Calculations on AlB2-type CaB$_2$ (spin-orbit: if heavy) with r²SCAN with the coupling to phonons yield a γ (r2SCAN, with SOC correction if any) of 4.50 mJ/(mol K²). With r²SCAN with the coupling to phonons, we obtain for Ti$_2$Nb$_2$C$_3$Cl$_2$ [#164] (spin-orbit: if heavy) a γ (r2SCAN, with SOC correction if any) of 14.10 mJ/(mol K²). With r²SCAN with the coupling to phonons, we obtain for FeB-type ZrGe a γ (r2SCAN, with SOC correction if any) of 0.89 mJ/(mol K²). With Eliashberg theory (on r²SCAN's linear response, with PBEsol's spin-orbit correction), we obtain for ScHf$_3$N$_4$ [#221] a γ (r2SCAN, with SOC correction if any) of 8.30 mJ/(mol K²), an anisotropic Migdal–Eliashberg critical temperature T$_c$ (r²SCAN, SOC-corrected where applicable) of 6.0 K, a λ of 0.63, an isotropic Eliashberg T$_c$ (r2SCAN, SOC-corrected where applicable) of 5.3 K, a relative spread of the superconducting gap over the Fermi surface (r2SCAN, with any SOC correction) of 65 % and an intrinsic London penetration depth from r²SCAN, with any correction for spin-orbit coupling of 31 nm. With r²SCAN with the coupling to phonons, we obtain for Ru3AlB2 [Pmm2] (spin-orbit: if heavy) a γ (r2SCAN, with SOC correction if any) of 4.99 mJ/(mol K²). With Eliashberg theory (on r²SCAN's linear response, with PBEsol's spin-orbit correction), we obtain for NiIr$_2$ [#71] a γ (r2SCAN, with SOC correction if any) of 9.71 mJ/(mol K²), an anisotropic Migdal–Eliashberg critical temperature T$_c$ (r²SCAN, SOC-corrected where applicable) of 0.3 K, a λ of 0.38, an isotropic Eliashberg T$_c$ (r2SCAN, SOC-corrected where applicable) of 0.2 K, an intrinsic London penetration depth from r²SCAN, with any correction for spin-orbit coupling of 40 nm and a clean-limit coherence length (r2SCAN, with any SOC correction) of 1975 nm. Calculations on Nb$_5$NiAl$_2$ [#140] (spin-orbit: if heavy) with r²SCAN with the coupling to phonons yield a γ (r2SCAN, with SOC correction if any) of 19.37 mJ/(mol K²). With r²SCAN with the coupling to phonons, we obtain for LaAl$_4$ [#139] a γ (r2SCAN, with SOC correction if any) of 9.20 mJ/(mol K²). Calculations on NdRhCu [#74] with r²SCAN with the coupling to phonons yield a γ (r2SCAN, with SOC correction if any) of 2.48 mJ/(mol K²). Calculations on TaW7 [Im-3m] with Eliashberg theory (on r²SCAN's linear response, with PBEsol's spin-orbit correction) yield a γ (r2SCAN, with SOC correction if any) of 7.67 mJ/(mol K²), an anisotropic Migdal–Eliashberg critical temperature T$_c$ (r²SCAN, SOC-corrected where applicable) of 0.0 K, a λ of 0.20, a superconducting T$_c$ within the isotropic approximation to Eliashberg theory of 0.0 K, a product λ⟨ω²⟩ of EPC constant and mean square phonon frequency in r2SCAN, with any SOC correction of 82 meV² and a logarithmic moment ω$_{log}$ of the Eliashberg spectral function at the r2SCAN level, after any spin-orbit correction of 18.9 meV. With r²SCAN with the coupling to phonons, we obtain for Mg$_2$InB$_2$ [#166] (spin-orbit: if heavy) a γ (r2SCAN, with SOC correction if any) of 3.75 mJ/(mol K²). Calculations on YMo$_2$Al$_4$ [#139] with r²SCAN with the coupling to phonons yield a γ (r2SCAN, with SOC correction if any) of 8.80 mJ/(mol K²). Calculations on CaAg$_2$Ge$_2$ [#139] with r²SCAN with the coupling to phonons yield a γ (r2SCAN, with SOC correction if any) of 4.13 mJ/(mol K²).